optB86b-vdW gives antifluorite disodium oxide a calculated VBM–CBM gap of 2.0 eV.
PBEsol+DMFT gives FeSN in Pmn21 a calculated VBM–CBM gap of 0.0 eV.
HSE predicts that monoclinic PaYSr2As4 in P2/m has a calculated lowest direct bandgap of 0.75 eV, a calculated Eg (with SOC) of 0.67 eV and a calculated lowest direct energy gap with spin–orbit effects of 0.67 eV.
r²SCAN+U predicts that monoclinic Rb2CuC2O6 in C2/m has an energy above hull (E_hull) of 12 meV per atom and a D_calc of 3.49 g/cm3.
GGA-PBEsol gives triclinic HfSnSiGeO7 in P1 (under uniaxial strain of -1.2% in the [001] direction) a calculated VBM–CBM gap of 2.9 eV.
r²SCAN+U gives La2ZnMnO6 in P21/c (at 600 K) a phonon thermal conductivity of 2.0 W/m·K, a κ_lat without phonon-isotope scattering of 2.0 W/m·K, a κL at 100 nm grain size of 1.8 W/m·K, a thermal diffusivity of the lattice of 0.61 mm²/s, a CV per unit volume of 3.29 MJ/(m³ K) and a heat-capacity-weighted anharmonic phonon linewidth as a percentage of frequency of 6.1.
HSE gives a native selenium interstitial (Se_i) in orthorhombic Sc2TeSe2 in Immm (remark: further charges may be stable) a (0/-) charge transition level above the VBM of 1.32 eV and a (0/-) charge transition level below the CBM of 0.02 eV.
optB88-vdW gives La2Ru3CoPb4 in P-4m2 a DOS within ~0.2 eV of EF of 0.654 states/eV per atom.
derived from r²SCAN and from the RPA on the volume (on PBEsol's orbitals) gives orthorhombic Al2Na2TeS3 in Fmm2 a relative contraction on going to the RPA of 1.8 %.
r²SCAN predicts that orthorhombic GaInO in Pmma has a D_calc of 6.03 g/cm3, an E_compound − E_competing phases of 221 meV per atom, an atomisation energy per atom of 3.65 eV/atom and a N(EF) of 0.19 per eV per atom.
GGA-PBEsol gives tetragonal Al3Fe2Mn in P4/mmm a mean atomic volume of 12 Å^3/atom.
r²SCAN predicts that a (01-1)-oriented surface of triclinic copper(II) tungstate (CuWO4) in P-1 (terminated by O over Cu) has a calculated Eg,surf of 0.73 eV.
B3LYP predicts that trirutile zinc tantalate has a formation energy of -2.8 eV/atom.
r²SCAN gives the fluorine–lithium complex (FO–LiMg) in magnesia (MgO) an E(d = 3.64 Å) − E(nearest pair) for q = 0 (lowest found) of 0.42 eV and an E(d = 4.7 Å) − E(nearest pair) for q = 0 (lowest found) of 0.38 eV.
MS-B86bl predicts that hexagonal PtZr6Sb2 in P-62m ((11-20) biaxial strain, ε = +3.6%) has a mean atomic volume of 23 Å^3/atom.
GGA-PBEsol gives aluminum-site niobium (NbAl) in aluminum nitride (AlN) (1 of 24 replaced) a substitution energy E_sub of 4.0 eV.